Computed values

Ta5NbN6 in P-62m / r2SCAN / cell volume (Z = 1): 136.9 Å³
Nb₄Ta₃Hf in No. 123 / PBEsol / cell volume: 143.9 Å³ / number of atoms in the cell: 8
Re₂SSe₃ in No. 164 / PBE+D3(BJ) / cell volume: 220.4 Å³ / number of formula units Z: 2
Pd₂PtAg in No. 123 / PET-OMAD-S (machine-learned potential) / cell volume: 60.29 Å³ / number of atoms in the cell: 4